compound & symmetry & functional & incompressibility [GPa] \\
\hline
Cu$_{2}$Ag$_{3}$Zr$_{3}$ & P$\bar{6}$2m, No. 189 & GGA-PBEsol & 121 \\
ScHfZnGa3Al10 & P4mm & GGA-PBEsol & 90 \\
Ti$_{3}$La$_{2}$BaO$_{10}$ & Cmcm, No. 63 & r²SCAN & 139 \\
Cu$_{2}$CaBa$_{2}$ & P4/mbm, No. 127 & r²SCAN & 21 \\